DFT results

According to r2SCAN, static, by perturbation theory, Ca7H12Cl2 in #174 has a maximum co-polarised NLO coefficient d in the static limit of 0.23 pm/V and a powder-averaged static SHG coefficient of 0.16 pm/V.